Calculated properties

When the (100) surface of Gd3ONSe2 [C2/m] (ending in Se over Gd) is calculated with DFT (r2SCAN), the E$_{SS}$ − E$_V$ (filled surface states) is 0.80 eV and the mean of the two principal surface stresses (tension positive) is 0.2 N/m.